Formula, Symmetry, Functional, Incompressibility [GPa]
ZnBeS2, "I-42d, tetragonal", r²SCAN, 88